{"compound": "tetragonal BaCdAsF", "space_group": "P4/nmm", "method": "PET-MAD-S 1.6 (machine-learned potential)", "unit-cell volume (Z = 2) [Å³]": 187.7}
{"compound": "cubic Pd6Cu4Au6B", "space_group": "Im-3m", "method": "r2SCAN", "unit-cell volume [Å³]": 504.2, "number of formula units Z": 2}
{"compound": "trirutile cobalt(II) tantalate", "method": "r2SCAN", "unit-cell volume [Å³]": 205.4, "number of formula units Z": 2}
{"compound": "rhombohedral ordered Ti3W0.5Mo0.5C2", "space_group": "R3m", "method": "LDA", "unit-cell volume (hexagonal axes, 36 atoms) [Å³]": 441.5, "volume per atom [Å³]": 12.26}
{"compound": "LiNbSO", "space_group": "Imm2", "method": "PBE", "unit-cell volume (32 atoms) [Å³]": 505.8, "volume per atom [Å³]": 15.80}
{"compound": "orthorhombic Li4SrPt", "space_group": "Pmma", "method": "r2SCAN", "unit-cell volume (12 atoms) [Å³]": 268.3}
{"compound": "cubic RuCo3", "space_group": "Pm-3m", "method": "PBE", "unit-cell volume [Å³]": 45.69, "number of formula units Z": 1}
{"compound": "orthorhombic Y2BiSe3I3", "space_group": "Pmmn", "method": "r2SCAN+D4", "unit-cell volume [Å³]": 655.4, "number of atoms in the cell": 18}